Q: What does r2SCAN+U give for monoclinic VLiO2 (#12) (temperature: 300) (remark: without scattering by spins)?
A: The largest eigenvalue of κ_lat (r2SCAN+U, phonon BTE, T = 300 K) is 11.78 W/m-K, the average lattice thermal conductivity of the isotopically pure crystal at 300 K (BTE, r2SCAN+U) is 9.74 W/m-K, the κL along a at 300 K (BTE, r2SCAN+U) is 11.71 W/m-K, the lattice contribution to the thermal conductivity along b at 300 K (Peierls–Boltzmann equation, r2SCAN with a Hubbard U correction) is 11.78 W/m-K and the κph ∥ c (300 K, BTE, r2SCAN with Hubbard U) is 6.24 W/m-K.